In2MgBr3Cl in Immm, orthorhombic; r2SCAN+rVV10; energy above the convex hull: 63 meV/atom; E_coh per atom: 3.04 eV atom⁻¹; density: 4.20 g/cm^3
KCs3Te2 in P-4m2, tetragonal; r2SCAN; density: 3.372 g/cm^3; ⟨dNN⟩: 3.795 Å; unit cell dimension a: 6.228 Å; cell length c: 8.798 Å; ⟨dNN⟩ (Te site, 8-fold coordination): 3.813 Å